When half-Heusler MgAgSb (temperature: 300 K) is calculated with r2SCAN+rVV10, the phonon frequency below which 50% of the heat is carried is 39 cm^-1 and the phonon frequency below which 90% of the heat is carried is 82 cm^-1. We ran r2SCAN+rVV10 on Ag1 S1 Sb1 in Pnma, No. 62 (temperature: 300 K) and found that its phonon frequency below which 50% of the heat is carried is 30 cm^-1 and its phonon frequency below which 90% of the heat is carried is 101 cm^-1. When Bi1 Ca1 O6 Sb1 in P-31c, No. 163 (temperature: 600 K) is calculated with r2SCAN, the phonon frequency below which 50% of the heat is carried is 61 cm^-1 and the phonon frequency below which 90% of the heat is carried is 192 cm^-1. We ran r2SCAN on B1 O4 Sc1 Sr1 in Pnma, No. 62 (temperature: 300 K) and found that its phonon frequency below which 50% of the heat is carried is 74 cm^-1 and its phonon frequency below which 90% of the heat is carried is 195 cm^-1. We ran r2SCAN+rVV10 on K1 Pr1 S4 Si1 in P2_1, No. 4 (temperature: 600 K) and found that its phonon frequency below which 50% of the heat is carried is 32 cm^-1 and its phonon frequency below which 90% of the heat is carried is 193 cm^-1. When Ba3 Ir2 Mg1 O9 in P-3m1, No. 164 (temperature: 300 K) is calculated with r2SCAN, the phonon frequency below which 50% of the heat is carried is 65 cm^-1 and the phonon frequency below which 90% of the heat is carried is 144 cm^-1. When ilmenite-type MnSnO3 in R-3, No. 148 (temperature: 600 K) is calculated with r2SCAN+U, the phonon frequency below which 50% of the heat is carried is 64 cm^-1 and the phonon frequency below which 90% of the heat is carried is 179 cm^-1. We ran r2SCAN on LiNbO2 in R3m (at 300 K) and found that its phonon frequency below which 50% of the heat is carried is 146 cm^-1 and its phonon frequency below which 90% of the heat is carried is 292 cm^-1. When LaOSe in Cmce (at 300 K) is calculated with r2SCAN, the phonon frequency below which 50% of the heat is carried is 54 cm^-1 and the phonon frequency below which 90% of the heat is carried is 302 cm^-1. When Ho2 O6 S1 in C2/c, No. 15 (temperature: 300 K) is calculated with r2SCAN, the phonon frequency below which 50% of the heat is carried is 76 cm^-1 and the phonon frequency below which 90% of the heat is carried is 377 cm^-1. We ran r2SCAN+U on hexagonal TlNiF3 (temperature: 300 K) and found that its phonon frequency below which 50% of the heat is carried is 34 cm^-1 and its phonon frequency below which 90% of the heat is carried is 216 cm^-1. When RhPSe in P213 (at 300 K) is calculated with r2SCAN, the phonon frequency below which 50% of the heat is carried is 92 cm^-1 and the phonon frequency below which 90% of the heat is carried is 158 cm^-1. When Ba1 Mg1 O2 in P3_121, No. 152 (temperature: 300 K) is calculated with r2SCAN, the phonon frequency below which 50% of the heat is carried is 45 cm^-1 and the phonon frequency below which 90% of the heat is carried is 236 cm^-1. When Mo1 S2 Se2 W1 in P3m1, No. 156 (temperature: 600 K) is calculated with r2SCAN+rVV10, the phonon frequency below which 50% of the heat is carried is 91 cm^-1 and the phonon frequency below which 90% of the heat is carried is 141 cm^-1. We ran r2SCAN+rVV10 on Ca5 Se6 Sr1 in C2/m, No. 12 (temperature: 600 K) and found that its phonon frequency below which 50% of the heat is carried is 58 cm^-1 and its phonon frequency below which 90% of the heat is carried is 122 cm^-1. When CaMnSe2 in R-3m (at 300 K) is calculated with r2SCAN, the phonon frequency below which 50% of the heat is carried is 79 cm^-1 and the phonon frequency below which 90% of the heat is carried is 144 cm^-1.